BaSrH2F6 (space group C2/c, no. 15) by DFT (r2SCAN) => unit-cell volume 516.0 Å³, number of formula units Z 4
Ga2BAs3 (space group P3m1, no. 156) by PET-OMAD-S (machine-learned potential) => unit cell volume (6 atoms) 117.3 Å³
Li6Ge2O7 (space group C2/c, no. 15) by DFT (r2SCAN) => cell volume 508.2 Å³, number of atoms in the cell 60, volume per atom 8.470 Å³
Au3Bi2PS6 (space group P-3m1) by SevenNet-l3i5 (machine-learned potential) => unit cell volume 246.5 Å³, number of formula units Z 1